Computed values

[r2SCAN] eta-CNi3W3: tungsten 5d density of states at the Fermi energy per eV per tungsten atom = 0.82, nickel 3d density of states at the Fermi energy per eV per nickel atom = 0.96, carbon 2p density of states at the Fermi energy per eV per carbon atom = 0.19
[r2SCAN] Ca2FeN2Ni [No. 47]: calcium 3d density of states at the Fermi energy per eV per calcium atom = 0.032, nickel 3d density of states at the Fermi energy per eV per nickel atom = 0.099, iron 3d density of states at the Fermi energy per eV per iron atom = 0.024, nitrogen 2p density of states at the Fermi energy per eV per nitrogen atom = 0.026
[r2SCAN] LiSr3PtO6 [R-3c]: strontium 4d density of states at the Fermi energy per eV per strontium atom = 0.067, platinum 5d density of states at the Fermi energy per eV per platinum atom = 1.97, oxygen 2p density of states at the Fermi energy per eV per oxygen atom = 0.53
[r2SCAN] Fe6HfSn6 [No. 191]: hafnium 5d density of states at the Fermi energy per eV per hafnium atom = 0.80, iron 3d density of states at the Fermi energy per eV per iron atom = 0.27, tin 5s density of states at the Fermi energy per eV per tin atom = 0.021, tin 5p density of states at the Fermi energy per eV per tin atom = 0.088
[r2SCAN] Cu2Pd6Sn [No. 12]: palladium 4d density of states at the Fermi energy per eV per palladium atom = 0.42, copper 3d density of states at the Fermi energy per eV per copper atom = 0.12, tin 5s density of states at the Fermi energy per eV per tin atom = 0.092, tin 5p density of states at the Fermi energy per eV per tin atom = 0.26
[r2SCAN] AlSn3Sr [No. 107]: strontium 4d density of states at the Fermi energy per eV per strontium atom = 0.20, aluminum 3p density of states at the Fermi energy per eV per aluminum atom = 0.16, tin 5s density of states at the Fermi energy per eV per tin atom = 0.059, tin 5p density of states at the Fermi energy per eV per tin atom = 0.31
[r2SCAN] Ag3In2Zn2 [No. 2]: silver 4d density of states at the Fermi energy per eV per silver atom = 0.038, zinc 3d density of states at the Fermi energy per eV per zinc atom = 0.007, indium 5s density of states at the Fermi energy per eV per indium atom = 0.079, indium 5p density of states at the Fermi energy per eV per indium atom = 0.40
[r2SCAN] Cu9EuMg2 [No. 194]: europium 5d density of states at the Fermi energy per eV per europium atom = 0.79, europium 4f density of states at the Fermi energy per eV per europium atom = 0.63, copper 3d density of states at the Fermi energy per eV per copper atom = 0.099
[r2SCAN+rVV10] PtTe6V2 [No. 12]: platinum 5d density of states at the Fermi energy per eV per platinum atom = 0.093, vanadium 3d density of states at the Fermi energy per eV per vanadium atom = 1.57, tellurium 5s density of states at the Fermi energy per eV per tellurium atom = 0.009, tellurium 5p density of states at the Fermi energy per eV per tellurium atom = 0.35
[r2SCAN+rVV10] AmBi3S6 [No. 11]: bismuth 6s density of states at the Fermi energy per eV per bismuth atom = 0.010, bismuth 6p density of states at the Fermi energy per eV per bismuth atom = 0.018, americium 6d density of states at the Fermi energy per eV per americium atom = 0.056, americium 5f density of states at the Fermi energy per eV per americium atom = 2.02, sulfur 3p density of states at the Fermi energy per eV per sulfur atom = 0.099
[r2SCAN] CoPTa [No. 11]: tantalum 5d density of states at the Fermi energy per eV per tantalum atom = 0.74, cobalt 3d density of states at the Fermi energy per eV per cobalt atom = 0.89, phosphorus 3p density of states at the Fermi energy per eV per phosphorus atom = 0.097
[r2SCAN] Mo2N (dimolybdenum nitride) [No. 59]: molybdenum 4d density of states at the Fermi energy per eV per molybdenum atom = 0.45, nitrogen 2p density of states at the Fermi energy per eV per nitrogen atom = 0.063
[r2SCAN] B2CoNb2Ru5 [No. 127]: niobium 4d density of states at the Fermi energy per eV per niobium atom = 0.66, cobalt 3d density of states at the Fermi energy per eV per cobalt atom = 0.54, ruthenium 4d density of states at the Fermi energy per eV per ruthenium atom = 0.51, boron 2p density of states at the Fermi energy per eV per boron atom = 0.075
[r2SCAN] ScZr3Rh4 [Pmmm]: scandium 3d density of states at the Fermi energy per eV per scandium atom = 0.41, zirconium 4d density of states at the Fermi energy per eV per zirconium atom = 0.86, rhodium 4d density of states at the Fermi energy per eV per rhodium atom = 0.61
[r2SCAN+U] KPuIrO6 [Imma]: plutonium 6d density of states at the Fermi energy per eV per plutonium atom = 0.024, plutonium 5f density of states at the Fermi energy per eV per plutonium atom = 0.28, iridium 5d density of states at the Fermi energy per eV per iridium atom = 0.59, oxygen 2p density of states at the Fermi energy per eV per oxygen atom = 0.11
[r2SCAN] Al9CaFe2 [No. 191]: calcium 3d density of states at the Fermi energy per eV per calcium atom = 0.079, iron 3d density of states at the Fermi energy per eV per iron atom = 0.26, aluminum 3p density of states at the Fermi energy per eV per aluminum atom = 0.090
[r2SCAN+rVV10] NbNi2TeSe2 [P21/m]: nickel 3d density of states at the Fermi energy per eV per nickel atom = 0.90, niobium 4d density of states at the Fermi energy per eV per niobium atom = 0.44, tellurium 5s density of states at the Fermi energy per eV per tellurium atom = 0.011, tellurium 5p density of states at the Fermi energy per eV per tellurium atom = 0.26, selenium 4p density of states at the Fermi energy per eV per selenium atom = 0.42
[r2SCAN] Sc11Y [No. 191]: yttrium 4d density of states at the Fermi energy per eV per yttrium atom = 1.04, scandium 3d density of states at the Fermi energy per eV per scandium atom = 0.88
[r2SCAN] PSi3Zr5 [No. 193]: zirconium 4d density of states at the Fermi energy per eV per zirconium atom = 0.56, silicon 3p density of states at the Fermi energy per eV per silicon atom = 0.093, phosphorus 3p density of states at the Fermi energy per eV per phosphorus atom = 0.18
[r2SCAN] NbPd15Zn4 [No. 123]: niobium 4d density of states at the Fermi energy per eV per niobium atom = 0.84, palladium 4d density of states at the Fermi energy per eV per palladium atom = 0.89, zinc 3d density of states at the Fermi energy per eV per zinc atom = 0.019
[r2SCAN] Au4In2Sn [No. 166]: gold 5d density of states at the Fermi energy per eV per gold atom = 0.068, indium 5s density of states at the Fermi energy per eV per indium atom = 0.13, indium 5p density of states at the Fermi energy per eV per indium atom = 0.34, tin 5s density of states at the Fermi energy per eV per tin atom = 0.070, tin 5p density of states at the Fermi energy per eV per tin atom = 0.49
[r2SCAN] YAg2Sn2 [P4/nmm]: yttrium 4d density of states at the Fermi energy per eV per yttrium atom = 0.50, silver 4d density of states at the Fermi energy per eV per silver atom = 0.059, tin 5s density of states at the Fermi energy per eV per tin atom = 0.064, tin 5p density of states at the Fermi energy per eV per tin atom = 0.33
[r2SCAN] AsCeSe [No. 62]: cerium 5d density of states at the Fermi energy per eV per cerium atom = 0.050, cerium 4f density of states at the Fermi energy per eV per cerium atom = 0.71, arsenic 4s density of states at the Fermi energy per eV per arsenic atom = 0.007, arsenic 4p density of states at the Fermi energy per eV per arsenic atom = 0.083, selenium 4p density of states at the Fermi energy per eV per selenium atom = 0.011
[r2SCAN] Ag2IrLa4Pt [No. 10]: lanthanum 5d density of states at the Fermi energy per eV per lanthanum atom = 0.85, lanthanum 4f density of states at the Fermi energy per eV per lanthanum atom = 0.099, iridium 5d density of states at the Fermi energy per eV per iridium atom = 0.083, platinum 5d density of states at the Fermi energy per eV per platinum atom = 0.058, silver 4d density of states at the Fermi energy per eV per silver atom = 0.025